When CaZnOS in P63mc is calculated with G₀W₀@r2SCAN, before the exciton, the calculated G0W0 band gap without excitonic effects is 4.56 eV.
We ran G₀W₀@r2SCAN, before the exciton on Zn2SiO4 in R-3 and found that its calculated G0W0 band gap without excitonic effects is 5.89 eV.
We ran G₀W₀@r2SCAN, before the exciton on Ag$_{2}$HgGeTe$_{2}$S$_{2}$ in C2 and found that its calculated G0W0 band gap without excitonic effects is 0.84 eV.
When Al4GeO8 in C2/m is calculated with G₀W₀@r2SCAN, before the exciton, the calculated G0W0 band gap without excitonic effects is 7.28 eV.
When Tl$_{2}$Ta$_{4}$O$_{11}$ in C2/c is calculated with G₀W₀@r2SCAN, before the exciton, the calculated G0W0 band gap without excitonic effects is 3.79 eV.